Computed values

Slack's formula on r²SCAN's elastic constants gives zirconia (Pca2₁, no. 29) a phonon thermal conductivity at room temperature (Slack model) of 16.3 W m⁻¹ K⁻¹. Experimentally, ZrO2 (phase not stated) has a thermal conductivity of 0.0195 W/(cm K) (ceramic, 298 K). Slack's formula on r²SCAN's elastic constants predicts that K₄MgZnO₄ (I222, no. 23) has a phonon thermal conductivity at room temperature (Slack model) of 0.9 W m⁻¹ K⁻¹.